Calculated properties

At the GGA-PBEsol level, orthorhombic NiPd₄Co₃ in Pmm2 (uniaxial strain ε = +1% along [010]) shows a longest Pd–neighbour distance in the first coordination sphere of 2.680 Å and an average lateral strain of -0.289 %.